Simulation summary

1. RbKP<sub>3</sub> in Fmmm, no. 69: r2SCAN + SOC electronic band gap at the r2SCAN+SOC level 0.94 eV
2. WCuAl<sub>2</sub> in I4/mmm, no. 139: MACE-MPA-0 (machine-learned potential) frequency of the lowest Γ-point optical mode (negative values denote imaginary frequencies) 61.33 cm^-1
3. BrIOSr2 in Ima2, +1.5% biaxial strain in the (100) plane: vdW-DF-cx energy relative to the unstrained structure 2.311 meV per atom, average in-plane stress (σ<sub>xx</sub> + σ<sub>yy</sub>)/2 (tensile > 0) 0.796 GPa
4. Ta<sub>2</sub>CoNi<sub>3</sub> in R-3m, no. 166: SevenNet-l3i5 (machine-learned potential) B<sub>0</sub> 238 GPa
5. LiBiPd<sub>2</sub>O<sub>4</sub> in P4/nmm, no. 129, negative charge carriers (e⁻): HSE06 + SOC largest ratio of power factor to scattering time at room temperature 5.8 ×10¹⁰ W/(m K² s), largest ratio of power factor to scattering time at 600 K 16 ×10¹⁰ W/(m K² s), largest ratio of power factor to scattering time at 900 K 31 ×10¹⁰ W/(m K² s)
6. CsK<sub>4</sub>CuSb<sub>2</sub> in R-3m, no. 166: hybrid DFT (HSE06) computed direct band gap 1.96 eV, computed electronic band gap E<sub>g</sub> with SOC included 1.40 eV, computed minimum direct band gap with spin-orbit coupling 1.82 eV
7. Cu<sub>2</sub>MgSiS<sub>4</sub> in I-42m, no. 121, p-type carriers: r2SCAN + SOC thermopower at 900 K for a doping level of 1e+18 cm⁻³ 808 uV/K, thermopower at 900 K for a doping level of 1e+19 cm⁻³ 610 uV/K, thermopower at 900 K for a doping level of 1e+20 cm⁻³ 413 uV/K, thermopower at 900 K for a doping level of 1e+21 cm⁻³ 228 uV/K
8. CuC<sub>5</sub>NH<sub>5</sub>Cl<sub>3</sub> in P-1, no. 2: r2SCAN+rVV10 shortest N–H bond length 1.03 Å, shortest H–C bond length 1.08 Å, first-neighbor distance r(C–C) 1.38 Å, shortest Cu–Cl bond length 2.24 Å